{"formula": "CsInGeTe4", "sg": "P2, #3", "case": "element: In", "xc": "PET-OMAD, harmonic (on a structure that the potential relaxed and DFT didn't)", "frequency of the softest zone-centre optic mode with a machine-learning interatomic potential (negative when imaginary) [cm^-1]": 33, "MLIP highest zone-center phonon frequency without the non-analytical correction [cm^-1]": 250, "phonon ω_min over cell-doubling q (ML potential, < 0 if imaginary) [cm^-1]": 12, "frequency of the most unstable phonon mode with a machine-learned interatomic potential (negative, or 0 if all modes are stable) [cm^-1]": 0, "phonon ω_max (MLIP) [cm^-1]": 253, "⟨ωph⟩ (ML potential) [cm^-1]": 98}
{"formula": "BaAgCuTe2", "sg": "P21/c", "xc": "r2SCAN+rVV10", "density [g/cm³]": 6.83, "formation energy with respect to competing phases [meV/atom]": 12, "E_coh per atom [eV per atom]": 3.80}
{"formula": "PbTe", "sg": "P6_3/mmc, #194", "lab value": "PbTe (rocksalt, Fm-3m): smallest direct gap 0.32 eV (300 K, direct)", "xc": "HSE06", "calculated minimum direct energy gap [eV]": 0.99}
{"formula": "LuHgAsTe", "sg": "P3m1", "xc": "r2SCAN+rVV10", "volume [Å³ per atom]": 28}